tetragonal Bi₂NiO₆ in P4₂/mnm, no. 136, temperature: 300, mass of: Ni, mass: 209.0 by Boltzmann equation in r2SCAN+U, with Ni's mass set to 209 => mean width of the phonons, as a share of their frequency, at 300 K by the Boltzmann equation in r2SCAN+U, with one element's mass changed 1.14 %, share of the lattice thermal conductivity that is tunnelling between modes at 300 K by the Boltzmann equation in r2SCAN+U, with one element's mass changed 2.08 %, share of the heat-carrying phonons' scattering that is by four-phonon collisions at 300 K by the Boltzmann equation in r2SCAN+U, with one element's mass changed 8.5 %, free path beyond which half of the heat is carried at 300 K by the Boltzmann equation in r2SCAN+U, with one element's mass changed 48.1 nm
monoclinic K₃MoO₄ in P2₁/c, no. 14, temperature: 300, mass of: K, mass: 85.5 by Boltzmann equation in r2SCAN+U, with K's mass set to 85.5 => mean width of the phonons, as a share of their frequency, at 300 K by the Boltzmann equation in r2SCAN+U, with one element's mass changed 7.85 %, share of the lattice thermal conductivity that is tunnelling between modes at 300 K by the Boltzmann equation in r2SCAN+U, with one element's mass changed 48.69 %, share of the heat-carrying phonons' scattering that is by four-phonon collisions at 300 K by the Boltzmann equation in r2SCAN+U, with one element's mass changed 25.4 %, free path beyond which half of the heat is carried at 300 K by the Boltzmann equation in r2SCAN+U, with one element's mass changed 4.2 nm